| compound | symmetry | functional | result |
|---|---|---|---|
| Sr2FeAl3O8 (strontium iron aluminum oxide) | P2_1, no. 4 | r²SCAN+U and HSE06 | C46 1.0 GPa |
| Ca2SiO4 | C2/c | r2SCAN | C11 219 GPa; C12 64.0 GPa; C13 46.8 GPa; C22 107 GPa; C23 23.0 GPa; C33 147 GPa |
| Ca3Pd4Ga7 intermetallic | C2/m, no. 12 | r2SCAN | C11 135 GPa; C12 58.0 GPa; C13 61.9 GPa; C22 134 GPa; C23 71.5 GPa; C33 117 GPa |
| Rb2Nb3Cl9 | C2/m | r²SCAN+rVV10 | C46 -0.2 GPa |
| BiLa4SbS2 | P2/m, no. 10 | r²SCAN+rVV10 | C11 112 GPa; C12 38.0 GPa; C13 51.4 GPa; C22 115 GPa; C23 52.0 GPa; C33 101 GPa |
| Ba5Sn2P6 (barium tin phosphide) | Pbam, no. 55 | r²SCAN+rVV10 | C11 82.3 GPa; C12 28.4 GPa; C13 20.7 GPa; C22 75.2 GPa; C23 23.6 GPa; C33 82.6 GPa |
| Cs7Au5O2 | Immm | r2SCAN | C44 9.6 GPa; C55 5.4 GPa; C66 6.4 GPa |
| Ca3P2 (calcium phosphide) | C2/m, no. 12 | r²SCAN+rVV10 | C11 58.7 GPa; C12 42.8 GPa; C13 16.2 GPa; C22 84.0 GPa; C23 30.9 GPa; C33 98.2 GPa |
| Hf2Se3S3 | Pm, no. 6 | r²SCAN+rVV10 and r²SCAN | C44 17.9 GPa; C55 7.9 GPa; C66 35.2 GPa; C15 0.2 GPa; C25 1.3 GPa; C35 2.5 GPa |
| C6H12MnN8O4 | P-1, no. 2 | r²SCAN+rVV10 | C24 -0.1 GPa; C25 1.9 GPa; C26 1.5 GPa; C34 -0.9 GPa; C35 -2.4 GPa; C36 0.3 GPa |
| YTa2N4 (yttrium tantalum nitride) | Cmcm, no. 63 | r2SCAN | C11 527 GPa; C12 162 GPa; C13 136 GPa; C22 478 GPa; C23 190 GPa; C33 434 GPa |
| ScGe2TaO8 | I-4m2, no. 119 | r2SCAN | C11 383 GPa; C12 93.9 GPa; C13 149 GPa; C33 476 GPa; C44 92.6 GPa; C66 45.4 GPa |
| Ti5Ga3S (titanium gallium sulfide) | P6_3/mcm, no. 193 | r2SCAN | C11 270 GPa; C12 74.5 GPa; C13 61.0 GPa; C33 235 GPa; C44 87.4 GPa |
| LaFeC (lanthanum iron carbide) | Fmmm, no. 69 | r²SCAN+rVV10 | C11 243 GPa; C12 37.4 GPa; C13 27.6 GPa; C22 211 GPa; C23 17.9 GPa; C33 90.7 GPa |
| Al3AuPdNiZr3 | P-6, no. 174 | r2SCAN | C11 214 GPa; C12 91.8 GPa; C13 131 GPa; C33 176 GPa; C44 91.2 GPa |
| TiCoPdCu | P4mm | r2SCAN | C11 208 GPa; C12 158 GPa; C13 126 GPa; C33 268 GPa; C44 88.9 GPa; C66 123 GPa |
| Co3ZnN | Pm-3m | r2SCAN | C11 414 GPa; C12 120 GPa; C44 90.1 GPa |
| LiAc4CuO8 (lithium actinium copper oxide) | Cmmm, no. 65 | r2SCAN | C11 227 GPa; C12 66.7 GPa; C13 51.3 GPa; C22 199 GPa; C23 67.9 GPa; C33 226 GPa |
| Y4AgSe3 (yttrium silver selenide) | Cmmm, no. 65 | r2SCAN | C11 110 GPa; C12 31.6 GPa; C13 79.8 GPa; C22 159 GPa; C23 23.5 GPa; C33 124 GPa |
| SmO2H2Cl | Pnma, no. 62 | r2SCAN | C44 50.8 GPa; C55 12.0 GPa; C66 33.5 GPa |
| Cu2SnS2 | Pm | r2SCAN | C44 10.8 GPa; C55 20.5 GPa; C66 9.6 GPa; C15 0.0 GPa; C25 -2.4 GPa; C35 -4.5 GPa |
| Sc2Co2Ge (scandium cobalt germanide) | C2/c, no. 15 | r2SCAN | C11 197 GPa; C12 79.8 GPa; C13 88.8 GPa; C22 155 GPa; C23 86.6 GPa; C33 186 GPa |
| CoNiSn6 intermetallic | C2/m, no. 12 | r2SCAN | C46 6.4 GPa |
| BaAlBO3F2 | P-62c, no. 190 | r2SCAN | C11 165 GPa; C12 78.7 GPa; C13 41.4 GPa; C33 98.2 GPa; C44 42.4 GPa |
| Na2MgSiO4 | Pna21 | r2SCAN | C11 109 GPa; C12 43.3 GPa; C13 78.4 GPa; C22 109 GPa; C23 67.5 GPa; C33 138 GPa |
| Li4WO5 (lithium tungsten oxide) | P-1, no. 2 | r2SCAN | C44 60.5 GPa; C55 67.4 GPa; C66 55.8 GPa; C14 1.7 GPa; C15 5.1 GPa; C16 -3.5 GPa |
| Ba2YPaO6 (barium yttrium protactinium oxide) | C2/m, no. 12 | r2SCAN | C44 46.1 GPa; C55 63.2 GPa; C66 44.1 GPa; C15 -2.8 GPa; C25 -9.9 GPa; C35 -11.7 GPa |
| Sr3Zn3Al2 intermetallic | Cmcm, no. 63 | r2SCAN | C44 19.3 GPa; C55 28.5 GPa; C66 23.6 GPa |
| Cu2GaAlSe4 | I-42m | r2SCAN | C11 97.6 GPa; C12 60.6 GPa; C13 57.7 GPa; C33 97.5 GPa; C44 42.2 GPa; C66 44.7 GPa |
| C14H6BiClN2O4 | P-1 | r²SCAN+rVV10 | C24 7.6 GPa; C25 1.1 GPa; C26 -2.3 GPa; C34 8.2 GPa; C35 9.9 GPa; C36 6.6 GPa |
| CuMn2CrO6 (copper manganese chromium oxide) | P1, no. 1 | r²SCAN+U | C11 334 GPa; C12 155 GPa; C13 136 GPa; C22 308 GPa; C23 129 GPa; C33 302 GPa |
| GdRhSi (gadolinium rhodium silicide) | Pnma, no. 62 | r2SCAN | C11 224 GPa; C12 78.5 GPa; C13 104 GPa; C22 209 GPa; C23 105 GPa; C33 123 GPa |